Task: estimate the the study of doping limits (r2SCAN+rVV10, against HSE06's band edges) result for Ga2GeSiSe2 [R3m, No. 160].
Answer: EC − EF at the n-type doping limit -0.03 eV and p-type dopability limit above the valence band edge -0.75 eV

Task: estimate the the study of doping limits (r2SCAN, against HSE06's band edges) result for MoAgNaO4 [Imma, No. 74].
Answer: EC − EF at the n-type doping limit 1.96 eV

Task: estimate the the study of doping limits (r2SCAN+rVV10, against HSE06's band edges) result for antimonselite (Sb2Se3).
Answer: EC − EF at the n-type doping limit 0.33 eV and p-type dopability limit above the valence band edge 0.09 eV

Task: estimate the the study of doping limits (r2SCAN, against HSE06's band edges) result for Al2CuAgTe4 [I-4, No. 82].
Answer: EC − EF at the n-type doping limit 1.15 eV and p-type dopability limit above the valence band edge -0.16 eV